Computed values

| Formula | Symmetry | Case | Functional | Remark | Result |
|---|---|---|---|---|---|
| CaPd6Cu6 | No. 71 | - | r²SCAN | - | Drude plasma frequency 4.17 eV; rms Fermi velocity ⟨v_F²⟩^(1/2) 5.72 ×10⁵ m/s; electrical resistivity times electron MFP 17.6 ×10⁻¹⁶ Ω m²; minimum plasma energy ħω_p 4.10 eV; largest principal value of ωp 4.30 eV; product of bulk resistivity and mean free path (ρ0λ) along the optimal axis 16.7 ×10⁻¹⁶ Ω m² |
| zinc thiogallate | No. 111 | S(Ga) | r2SCAN with HSE06 band edges | - | PL band width W(300 K) for electron capture by the 0 state 0.41 eV |
| Na2TlPO4 | No. 121 | - | DD-RSH-CAM | - | calculated widest band gap in the vicinity of the Fermi level 6.366 eV; calculated energy gap between occupied and unoccupied states 6.366 eV |
| Li2AgAuSb4 | P1 | - | HSE | - | calculated band-gap energy 0.0 eV |
| LaYSc2O6 | Pmn21 | - | r²SCAN | - | volume 13 Å³/atom |
| GdPt2Si2 | P4/nmm | - | r²SCAN | the magnetic order is undecided | net magnetic moment μ 0.0 μB/atom |
| Fr2RbInF6 | No. 225 | - | r²SCAN | - | energy above the hull (EAH) 0.0 meV atom⁻¹; calculated density 5.84 g/cm³; DFT+SOC formation energy -2.971 eV atom⁻¹ |
| Sc2MgPd4Sn | No. 166 | 119Sn Mössbauer resonance | r²SCAN | - | Sn isomer shift relative to CaSnO3 or SnO2 1.44 mm/s; Sn quadrupole splitting -0.08 mm/s; Vzz(Sn) 0.93 ×10²¹ V/m²; EFG asymmetry parameter η at the Sn site 0.00 |
| SrGa2As2O | P63mc | - | r2SCANh | - | calculated minimum direct band gap 1.99 eV; calculated density 5.11 g/cm³ |
| Ba6RhPd2Ag | No. 146 | - | r²SCAN | - | logarithmic volume derivative of the magnetic moment -1.03; incompressibility K 19.0 GPa |
| PbPmInBr6 | No. 163 | - | r2SCAN+rVV10 | - | in-plane (ab) electron effective mass 2.7 m_0; effective electron mass in the c direction 1.5 m_0 |
| ScZr2Ru4Ga | No. 166 | - | r²SCAN | - | bulk modulus 187 GPa |
| Sr8Pt2In | No. 12 | - | r²SCAN | - | width of the hyperbolic region 0.00 eV; mean imaginary dielectric constant ε₂ due to interband transitions at wavelengths of 800 to 2500 nm 28 |
| Ti2Sn3O10 | P-421m | - | HSE | - | calculated minimum direct band gap 3.37 eV; calculated fundamental gap including spin–orbit effects 3.38 eV |
| Hg2CdSe3 | Cc | - | r2SCAN + SOC | The undoped crystal's own electrons and holes change the coefficient by 10 μV/K or more up to 10¹⁹ per cm³ at 300 K, up to 10²⁰ at 600 K and up to 10²⁰ at 900 K, and the second set's often at heavier doping and lower temperature too. Those values, of which some even have their sign reversed, hang on the gap, and on giving electrons and holes the same relaxation time. r2SCAN can close a real gap | intrinsic electrical conductivity divided by the relaxation time at room temperature 0.58 ×10¹⁸ per Ω m s; intrinsic electrical conductivity divided by the relaxation time at 600 K 1.5 ×10¹⁸ per Ω m s; intrinsic electrical conductivity divided by the relaxation time at 900 K 2.8 ×10¹⁸ per Ω m s |
| Ir2Co3PtAl2 | No. 47 | - | HSE | - | near-Fermi-level density of states (DOS, window half-width ≈ 0.2 eV) 0.259 states/eV per atom; spin polarisation near the Fermi level -25.11 %; largest atomic spin magnetic moment 2.168 μ_B |
| BaAlSiH | P3m1 | holes | r2SCAN + SOC | The undoped crystal's own electrons and holes change the coefficient by 10 μV/K or more up to 10¹⁹ per cm³ at 900 K, and the second set's often at heavier doping and lower temperature too. Those values hang on the gap, and on giving electrons and holes the same relaxation time. r2SCAN usually makes a gap too narrow. HSE06 gives these bands a gap of 1.18 eV | thermoelectric power at 600 K and a carrier density of 1e+18 cm⁻³ 636 μV/K; thermoelectric power at 600 K and a carrier density of 1e+19 cm⁻³ 440 μV/K; thermoelectric power at 600 K and a carrier density of 1e+20 cm⁻³ 255 μV/K; thermoelectric power at 600 K and a carrier density of 1e+21 cm⁻³ 132 μV/K |
| FeSi-type ruthenium monosilicide | - | - | G0W0 with the Wannier-Mott model (from r2SCAN) | with the binding by the Wannier-Mott model | lowest direct exciton energy (G0W0+BSE) 0.55 eV |
| YMgPd2 | No. 225 | - | r²SCAN | - | ΔHf -0.8 eV atom⁻¹ |
| SrLaAsSe | No. 160 | As(Se) | r2SCAN+rVV10 with HSE06 band edges | - | acceptor ionization energy (0/-) 0.03 eV; E_CBM - E(0/-) 1.33 eV |
| K2Cd(SeCN)4·2H2O | No. 15 | - | r2SCAN+rVV10 | - | modulus of elasticity in shear 6.1 GPa; elastic modulus 16.2 GPa; Poisson ratio (ν) 0.31; calculated density 2.83 g/cm³; incompressibility K 14.3 GPa; universal anisotropy factor AU 0.81 |
| Na2Ag2NpS4 | No. 12 | - | r²SCAN | - | energy above the hull (EAH) 41 meV atom⁻¹; cohesive energy of the solid 3.84 eV atom⁻¹; calculated density 5.19 g/cm³; DFT+SOC formation energy -1.159 eV atom⁻¹ |
| HfTaAsP | No. 187 | - | GGA-PBEsol | - | lowest zone-center optical phonon frequency (negative if imaginary) 79.39 cm^-1 |
| Ge/Mg0.875Zn0.125S heterostructure, pseudomorphic on Ge(110) | - | - | HSE06 + SOC | - | valence band discontinuity ΔEv (positive if higher in Ge) 3.076 eV; calculated Eg(Ge) 0.716 eV; calculated Eg(Zn0.125Mg0.875S) 4.227 eV |
| Pb5Ti6SnO18 | No. 25 | - | r2SCAN+rVV10 | - | bulk modulus 82 GPa |
| In3SbS6 | No. 11 | - | r2SCAN + SOC | - | largest principal value of the undoped σ/τ tensor at 900 K 0.00027 ×10¹⁸ per Ω m s; electrical conductivity divided by relaxation time (undoped, second-best conducting axis, 900 K) 9.4e-05 ×10¹⁸ per Ω m s; undoped σ/τ along the least conducting axis at 900 K 8.9e-05 ×10¹⁸ per Ω m s |
| Cu2CdSiSe4 | No. 31 | under uniaxial strain of +3% in the [010] direction | SevenNet-l3i5 (machine-learned potential) | without LO-TO splitting | highest-frequency Γ mode without LO–TO splitting 383 cm^-1 |
| Ru2PdZn9 | P4/mmm | - | r²SCAN | - | Drude plasma frequency 4.08 eV; rms Fermi velocity ⟨v_F²⟩^(1/2) 4.10 ×10⁵ m/s; electrical resistivity times electron MFP 13.7 ×10⁻¹⁶ Ω m²; minimum plasma energy ħω_p 3.70 eV; largest principal value of ωp 4.26 eV; product of bulk resistivity and mean free path (ρ0λ) along the optimal axis 12.8 ×10⁻¹⁶ Ω m² |
| Ca2CoPtO6 | No. 2 | - | r2SCAN+U | - | Pugh's ratio B/G 3.29; speed of longitudinal sound waves 6.11 km s⁻¹; transverse acoustic velocity 2.84 km s⁻¹; average speed of sound 3.20 km s⁻¹; T_Debye 424 K; glass limit of κ_lat 1.3 W/mK |
| AlSi3O2N4H | No. 38 | - | r²SCAN | - | calculated minimum direct band gap 4.99 eV |
| lapieite (CuNiSbS3) | - | - | vdW-DF2 | - | calculated band-gap energy 0.4 eV |
| LiCaCd2F8 | Pmmm | - | HSE | - | calculated Eg (one spin channel) 6.73 eV |